Computed values

Compound, Symmetry, Functional, Result
monoclinic HfCs₃F₇, Cm, r2SCAN, E above hull 4 meV/atom; crystal binding energy relative to isolated atoms 4.88 eV/atom; mass density 5.05 g/cm3; heat of formation with spin-orbit effects included -3.556 eV/atom
trigonal ThNa₂P₂, P3̄m1, r2SCAN, E above hull 0.0 meV/atom; crystal binding energy relative to isolated atoms 4.02 eV/atom; mass density 4.60 g/cm3; heat of formation with spin-orbit effects included -1.048 eV/atom
yttrium francisite (YCu₃O₈Se₂Cl), -, r2SCAN+U, E above hull 0.0 meV/atom; mass density 4.78 g/cm3
triclinic C₂₀H₃₄N₄O₁₈U₂, P1̄, r2SCAN+rVV10, E above hull 159 meV/atom; crystal binding energy relative to isolated atoms 4.81 eV/atom; mass density 2.58 g/cm3; heat of formation with spin-orbit effects included -0.756 eV/atom
monoclinic PbKRb₂Br₆, P2₁/c, r2SCAN+rVV10, E above hull 58 meV/atom; crystal binding energy relative to isolated atoms 2.94 eV/atom; mass density 4.02 g/cm3; heat of formation with spin-orbit effects included -1.454 eV/atom
Sr4SbAt5, C2/m, r2SCAN+rVV10, E above hull 7 meV/atom; mass density 5.56 g/cm3; heat of formation with spin-orbit effects included -1.496 eV/atom
cubic AmNaCs₂Br₆, Fm3̄m, r2SCAN+rVV10, E above hull 3 meV/atom; crystal binding energy relative to isolated atoms 3.38 eV/atom; mass density 4.62 g/cm3; heat of formation with spin-orbit effects included -1.971 eV/atom
monoclinic Li₆SeBr₂Cl₂, C2/m, r2SCAN, E above hull 74 meV/atom; crystal binding energy relative to isolated atoms 3.27 eV/atom; mass density 2.28 g/cm3
Pb2NpTeO8, P21/c, r2SCAN, E above hull 0.0 meV/atom; crystal binding energy relative to isolated atoms 4.80 eV/atom; mass density 8.48 g/cm3; heat of formation with spin-orbit effects included -1.842 eV/atom
triclinic AuHgAg₂I₆, P1, r2SCAN+rVV10, E above hull 58 meV/atom; crystal binding energy relative to isolated atoms 2.13 eV/atom; mass density 6.55 g/cm3; heat of formation with spin-orbit effects included -0.157 eV/atom
rhombohedral SnNiO₃, R3̄, r2SCAN+U, E above hull 52 meV/atom; mass density 6.71 g/cm3; heat of formation with spin-orbit effects included -1.617 eV/atom
rhombohedral Cr₂MnGeSe₆, R3, r2SCAN, E above hull 125 meV/atom; crystal binding energy relative to isolated atoms 3.52 eV/atom; mass density 5.59 g/cm3
NiAlAtO6, P42nm, r2SCAN+U, E above hull 95 meV/atom; mass density 6.73 g/cm3; heat of formation with spin-orbit effects included -1.237 eV/atom
Ba2BeUS5, Cmc21, r2SCAN+rVV10, E above hull 40 meV/atom; crystal binding energy relative to isolated atoms 5.26 eV/atom; mass density 4.95 g/cm3; heat of formation with spin-orbit effects included -1.964 eV/atom
monoclinic PuHgRbTe₃, P2₁/m, r2SCAN+rVV10, E above hull 16 meV/atom; crystal binding energy relative to isolated atoms 3.14 eV/atom; mass density 6.82 g/cm3; heat of formation with spin-orbit effects included -0.993 eV/atom
tetragonal MnNa₂KS₄, I4̄2m, r2SCAN+rVV10, E above hull 127 meV/atom; crystal binding energy relative to isolated atoms 3.36 eV/atom; mass density 2.26 g/cm3